First-principles data

[r²SCAN+rVV10] cadmium tin arsenide (CdSnAs₂) [P-4m2, #115], (100) facet, CdAs-terminated, with SnAs beneath: work function = 5.22 eV
[r2SCAN] Ta₄Cr, slab cut parallel to the (100) plane, ~7 Å thick ({210} of the parent cubic lattice): work function = 4.00 eV
[r2SCAN] Hf₂Ta₂C₃ [C2/m, #12], (001) facet: work function = 3.89 eV
[r2SCAN] La3PdCu3 [Cmcm], (001) surface: work function = 2.46 eV
[r2SCAN] CrSi2-type niobium digermanide, (0001) facet: work function = 4.30 eV
[r²SCAN+rVV10] Y8C3O [R-3m], (10-17) surface, ending in 2 Y over 2 Y: work function = 3.54 eV
[r²SCAN+rVV10] PtNi₃Cu₂Al₄ [P3m1, #156], (11-20) facet, 6.0 Å slab: work function = 4.76 eV
[r2SCAN] UPd₂Si₂ [I4/mmm, #139], (103) facet: work function = 3.99 eV
[PBEsol] tricopper silicide (Cu₃Si) [Pm-3m, #221], (311) facet, 9.7 Å slab: work function = 4.65 eV
[r2SCAN] silicon monotelluride (SiTe) [R-3m, #166], nanosheet, 3 monolayers (remark: doubtful): work function = 3.88 eV
[r2SCAN] Ti2Cr2C3 [C2/m], (001) surface, 4.8 Å film (remark: doubtful: the cells may be in different spin or electronic states, so their differences needn't come from the stated change): work function = 4.25 eV
[vdW-DF-cx] HfIrCoAl [F-43m], (110) surface, 6.5 Å film: work function = 4.24 eV